First-principles data

a LuMg (110)/SrIn2P2 (0001) stack, fit 2 was studied in r²SCAN+rVV10 (remark: this method failed a lab check: work of separation), where its work of interfacial separation equals 2.27 J/m².

Within DFT (r2SCAN), ZrRh2Zn (space group P4/mmm) is found to have an avg. Bader vol. (Zr) of 12.1 Å³, an avg. Bader vol. (Rh) of 18.2 Å³ and an avg. Bader vol. (Zn) of 12.3 Å³.

V2Gd5O12 (space group C2, no. 5) was studied in r²SCAN+U, where its modulus of rigidity (G) equals 70.5 GPa, its E-modulus equals 184 GPa, its Poisson coefficient equals 0.30, its density equals 7.10 g cm⁻³, its K equals 153 GPa and its A^U equals 0.16.

Ca4PbTe5 (space group I4/mmm) was studied in DFT (r2SCAN), where its minimum optical phonon frequency ω_min at the Γ point (imaginary modes negative) equals 29.16 1/cm.

Within DFT (r2SCAN), Cs2B12H12 (space group Fm-3) is found to have a vibrational contribution to the free energy at 50 K of 180 meV atom⁻¹, a vibrational contribution to the free energy at 100 K of 178 meV atom⁻¹, a vibrational contribution to the free energy at 200 K of 172 meV atom⁻¹, a vibrational contribution to the free energy at 298 K of 164 meV atom⁻¹, a vibrational contribution to the free energy at 600 K of 117 meV atom⁻¹ and a vibrational contribution to the free energy at 1000 K of 15 meV atom⁻¹.

Within r²SCAN with HSE06 band edges, an aluminum-on-magnesium substitution in ZnMg2O3 (space group P-3m1, no. 164) (at the allowed chemical potentials that minimize its formation energy) is found to have a ΔEf(q = +1) with the Fermi energy at the VBM of -2.55 eV and a ΔEf(q = 0) with the Fermi energy at the VBM of 2.39 eV.

Within r²SCAN with HSE06 band edges, a carbon antisite on the boron site in Al3BC3 (space group P6_3cm, no. 185) (growth environment in which the defect forms most readily, lattice site 4b (1/3, 2/3, 0.26)) is found to have a formation energy (EF = Eg/2) of 1.07 eV.

Within DFT (r2SCAN), OsMo4Ta3Hf4 (space group Amm2, no. 38) is found to have a density of 13.73 g cm⁻³, an E_hull (compound itself excluded from the hull) of 19 meV atom⁻¹, a crystal binding energy relative to isolated atoms of 6.90 eV per atom and a N(EF) of 0.45 per eV per atom.